With r²SCAN+rVV10, we obtain for an AlGaN2(010)/Ni(100) junction (remark: this method missed its lab check) a bulk static εr of the film material along the surface normal of 8.62 and a bulk-crystal electronic permittivity of the film material in the film's out-of-plane direction of 4.74.

With r²SCAN+rVV10, we obtain for a MgO(100)/bcc W(100) junction (remark: this method missed its lab check) a bulk static εr of the film material along the surface normal of 9.38 and a bulk-crystal electronic permittivity of the film material in the film's out-of-plane direction of 3.01.